Computed values

CuMn5Se8 (F-43m, cubic) / r2SCAN meta-GGA / site moments (Cu): -0.16 μB
Rb2ScV3F12 (R-3m) / r2SCAN+U / site moments (V): 2.02 μB
RbHg2RuBr8 (P-1) / r2SCAN+rVV10 / site moments (Ru): 0.75 μB
IrO6RhSr2 (C2/m, monoclinic) / r2SCAN meta-GGA / site moments (Rh): 0.35 μB / site moments (Ir): 0.57 μB